{"formula": "Sn3Ge3Si2", "sg": "R3m, No. 160", "case": "neutral vacancy on the Si sublattice (site 2 of 2), simulation box of 32 atoms", "xc": "r²SCAN", "largest host-atom relaxation distance [Å]": 2.029}